Formula  Space group  Case  Method  Remark  Result
La11Ni4Zn9  Cmmm, orthorhombic  -  r2SCAN+rVV10  -  E_form -0.32 eV per atom
PuOSe  P4/nmm, tetragonal  -  HSE06  -  calculated E_g^dir 0.59 eV
Hg3SeS2  Cmc2_1, orthorhombic  -  r2SCAN with spin–orbit coupling  The undoped crystal's own electrons and holes change the coefficient by 10 μV/K or more up to 10¹⁹ per cm³ at 300 K, up to 10²⁰ at 600 K and up to 10²⁰ at 900 K, and the second set's often at heavier doping and lower temperature too. Those values, of which some even have their sign reversed, hang on the gap, and on giving electrons and holes the same relaxation time. r2SCAN can close a real gap. HSE06 gives these bands a gap of 0.23 eV  σ_a/τ (undoped, 300 K) 0.91 ×10¹⁸ per Ω m s; σ_a/τ (undoped, 600 K) 2.1 ×10¹⁸ per Ω m s; σ_a/τ (undoped, 900 K) 3.6 ×10¹⁸ per Ω m s; σ_bb/τ at zero doping and T = 300 K 0.93 ×10¹⁸ per Ω m s; σ_bb/τ at zero doping and T = 600 K 2.1 ×10¹⁸ per Ω m s; σ_bb/τ at zero doping and T = 900 K 3.6 ×10¹⁸ per Ω m s
LaGdPI2  P3m1, trigonal  -  r2SCAN+rVV10  -  average volume per atom 33.2 Å³ per atom
ScPd5Au6  Immm, orthorhombic  -  r2SCAN  -  ħω_p 4.95 eV; rms band velocity at the Fermi level 6.22 ×10⁵ m/s; λ × ρ_0 13.2 ×10⁻¹⁶ Ω m²; smallest principal plasma frequency 4.84 eV; maximum Drude plasma frequency 5.05 eV; ρ × λ (best axis) 13.0 ×10⁻¹⁶ Ω m²
TeO3  R-3c  -  SCAN+rVV10  -  photon energy at which the absorption coefficient reaches 10 μm⁻¹ 3.014 eV; reflectance at 589 nm 16.32 %; RI at 589 nm 2.356; 589 nm extinction coefficient 0.019; RI at 193 nm 1.759; 193 nm extinction coefficient 0.574
bulk 2H-tungsten disulphide  -  Sn_i migration, charge state +2  HSE06  r2SCAN's barrier changed by -0.31 eV from the smaller supercell to the larger, so it may not be converged in the cell's size  (0 0 1) in-plane migration barrier 1.36 eV
Pd9InAl2  P4/mmm, tetragonal  -  r2SCAN  -  principal EFG component V_zz at the In site 1.57 ×10²¹ V/m²; electric field gradient asymmetry η at the indium nucleus 0.00; In quadrupolar coupling constant C_Q (absolute value) 29.3 MHz; highest nuclear quadrupole resonance frequency of indium 4.88 MHz; principal EFG component V_zz at the Al site -0.13 ×10²¹ V/m²; electric field gradient asymmetry η at the aluminum nucleus 0.00
K3Ag3As2  R-3m  As vacancy, in the growth that favours it most  r2SCAN+rVV10 with HSE06 band edges  -  E_f(q = +2, E_F = E_VBM) 1.09 eV; E_f(q = +1, E_F = E_VBM) 0.50 eV; E_f(q = 0, E_F = E_VBM) 1.98 eV; E_f(q = -1, E_F = E_VBM) 3.90 eV; E_f(q = -2, E_F = E_VBM) 6.07 eV
Cu4TiTe4  I-42m, tetragonal  (101) facet, top layer a half-occupied layer of Cu, then Te  r2SCAN  -  average surface energy 0.45 J/m2; mean surface stress (f_xx + f_yy)/2 (tension positive) -0.4 N/m
Sn(IO3)4 (tin(IV) iodate)  P-1, triclinic  -  r2SCAN+rVV10 shifted to the HSE06 gap  -  direct-transition absorption onset at α = 1 × 10⁴ cm⁻¹ 4.40 eV; calculated absorption onset energy minus bandgap 0.19 eV; direct-transition absorption onset at α = 10 × 10⁴ cm⁻¹ 4.73 eV; direct absorption coefficient at 589 nm 0.00 per μm; limiting efficiency of a 0.5-micrometre-thick solar cell based on the direct absorption spectrum 0.0 %
TlY3F10  Fm-3m, cubic  -  r2SCAN  -  self-trapped hole (STH) binding energy 1.18 eV; STH level depth 2.92 eV